First-principles data

- monoclinic CeRb₂CsCl₆ (P2₁/c): r²SCAN+U energy of formation -2.44 eV per atom
- orthorhombic CaFr₂Te₂ (Ibam): r²SCAN static permittivity 7.8
- tetragonal MgRb₃H₅ (I4/mcm), gold substituting for magnesium, 1 out of 4: DD-r²SCANH computed gap between filled and empty levels 2.554 eV, net spin moment of the cell 1 μB, largest spin moment on one atom 0.138 μB
- TiTaNi14 (P4/mmm): r²SCAN states at the Fermi level per eV per atom of its element (Ti 3d) 0.24, states at the Fermi level per eV per atom of its element (Ta 5d) 0.26, states at the Fermi level per eV per atom of its element (Ni 3d) 0.76
- orthorhombic Zn₄Hf₃Sc (Pmmm): r²SCAN interband ε2 (3 eV) 13, interband ε2 (5 eV) 7.2
- CuIn2SeS3 (P1): r²SCAN log moment slope with log volume 1.59, hydrostatic bulk modulus 36.5 GPa
- monoclinic tantala (C2/m): r²SCAN elastic constant (C46) 7.0 GPa
- cubic InCuZr (F4̄3m): the relaxation of a second structure type (r²SCAN) computed change of the functional's gap to the ZrBeSi-type form 0.00 eV, change of volume to the ZrBeSi-type form -7.9 %
- cubic BiAuPtPd (F4̄3m): r²SCAN volume 18.4 Å³ per atom
- rhombohedral Al₃Ba₃As₅ (R3̄c), vacancy on the aluminum sublattice, Wyckoff position 18e at (0.27, 0, 0.25): r²SCAN+rVV10 with HSE06 band edges (remark: further charges may be stable) transition level above valence band (+2/+1) 0.06 eV, transition level below conduction band (+2/+1) 1.89 eV, transition level above valence band (+1/-1) 0.12 eV, transition level below conduction band (+1/-1) 1.83 eV, transition level above valence band (-1/-3) 1.15 eV, transition level below conduction band (-1/-3) 0.80 eV
- monoclinic Mo₂Nb₃Ti₂ (C2/m): r²SCAN (remark: metallic, and in good metals electrons carry most of the heat) bulk over shear modulus 4.49, longitudinal sound speed 5.31 km/s, transverse sound speed 2.20 km/s, mean sound speed 2.49 km/s, Debye temperature 289 K, minimum lattice thermal conductivity 0.82 W/(m K)
- zinc-blende SiGe, vacancy on the germanium sublattice complexed with phosphorus substituting for silicon, ordered mixed crystal: HSE06 (remark: P_Si–v_Ge(0) can rearrange into a lower defect; P_Si(+1) can rearrange into a lower defect; v_Ge(-1) can rearrange into a lower defect) binding energy (positive if they attract) (P_Si(+1) + v_Ge(-1) → P_Si–v_Ge(0)) 1.15 eV
- TiCrMnIr (F-43m): r²SCAN sunlight absorbed by an opaque piece 43 %, daylight through a 10 nm film 13 %, mean interband ε2 from 800 to 2500 nm 31
- monoclinic CdMgTe₂ (Cm), magnesium on the cadmium site, Wyck. 2a, frac. coords. 0.5 0 0.5, most defect-favoring growth limit: r²SCAN+rVV10 with HSE06 band edges formation energy with Fermi level at valence band top (charge 0) 0.01 eV
- beta-hafnium molybdate, electron carriers: HSE06 with spin–orbit coupling Seebeck coefficient at 600 K (doping 1e+18 per cm³) -682 μV/K, Seebeck coefficient at 600 K (doping 1e+19 per cm³) -484 μV/K, Seebeck coefficient at 600 K (doping 1e+20 per cm³) -290 μV/K, Seebeck coefficient at 600 K (doping 1e+21 per cm³) -126 μV/K
- monoclinic Ni₂Mg₃La₃ (C2/m): r²SCAN absorption of a small sphere in water (400 to 700 nm) 21 μm²/μm³, absorption of a small sphere in water (700 to 1350 nm) 5.9 μm²/μm³
- Mg4SiGeO8 (Pmc21): r²SCAN mean distance from Ge to its 4 nearest neighbours 1.760 Å
- FeNiSi2 (Cm): r²SCAN field gradient Vzz (Fe) -2.23 ×10²¹ V/m², field gradient's asymmetry (Fe) 0.67, field gradient Vzz (Ni) -1.60 ×10²¹ V/m², field gradient's asymmetry (Ni) 0.10, quadrupole coupling size (Ni) 6.28 MHz, highest NQR line (Ni) 3.15 MHz
- tetragonal BiMgCa (I4/mmm): r²SCAN+rVV10 shear modulus 29 GPa, Young's modulus 71 GPa
- rhombohedral copper(III) fluoride (R3̄c): r²SCAN+U+rVV10 energy of formation -1.58 eV per atom
- AgInGeTe4 (I-4), Ag on In's site: r²SCAN+rVV10 with HSE06 band edges (remark: further charges may be stable) transition level above valence band (0/-1) 0.14 eV, transition level below conduction band (0/-1) 1.20 eV, transition level above valence band (-1/-2) 0.42 eV, transition level below conduction band (-1/-2) 0.93 eV
- orthorhombic lead(II) chloride: r²SCAN and r²SCAN+rVV10 highest polar longitudinal frequency 226 cm-1
- monoclinic Bi₂Pd₂Ba (P2₁/m): r²SCAN+rVV10 interband ε2 (0.5 eV) 67, interband ε2 (0.75 eV) 45, interband ε2 (1 eV) 25, interband ε2 (1.25 eV) 18, interband ε2 (1.5 eV) 13, interband ε2 (2 eV) 8.3
- cubic VCaK₂Cl₆ (Fm3̄m): r²SCAN with spin–orbit coupling orbital moments (spins along c, V) -0.024 μB, orbital moments (spins along a, V) -0.024 μB